formula; symmetry; theory; result
BaMgPd2; R-3m; MACE-MPA-0 (machine-learned potential); "conventional cell volume (hexagonal axes) 308.0 Å³; number of atoms in the cell 12"
indium bismuthide; Fm-3m; PW91; "unit cell volume 253.8 Å³; number of atoms in the cell 8; volume per atom 31.73 Å³"